Computed values

Task: estimate the DFT (PBE) result for LiMgSn (F-43m).
Answer: unit cell volume 303.7 Å³, number of formula units Z 4 and volume per atom 25.31 Å³

Task: estimate the r2SCAN meta-GGA result for AlAu$_3$ (P6$_3$/mmc, hexagonal).
Answer: unit cell volume 134.0 Å³ and number of atoms in the cell 8